Formula, Symmetry, Method, Result
V2CSn MAX phase, -, SevenNet-l3i5 (machine-learned potential), volume of the unit cell (Z = 2) 109.9 Å³
SbO2, Pna21, vdW-DF3-opt2, unit-cell volume (24 atoms) 316.8 Å³
orthorhombic IrPtGe2, Pmn2_1, GGA-PBEsol, conventional cell volume (Z = 2) 125.6 Å³
ZrGeO4, P2/c, CHGNet 0.3.0 (machine-learned potential), volume of the conventional unit cell (12 atoms) 152.5 Å³
ThRuGa2, Cmcm, r²SCAN, unit cell volume (Z = 4) 310.4 Å³
Ag, -, PET-OMat-S (machine-learned potential), volume of the conventional unit cell (4 atoms) 71.44 Å³
tetragonal ZrNb3C2N2, P4/mmm, r2SCAN-L, conventional cell volume (Z = 1) 91.29 Å³; volume per atom 11.41 Å³
half-Heusler ZrIrAs, -, SCAN+rVV10, volume of the conventional unit cell (Z = 4) 223.9 Å³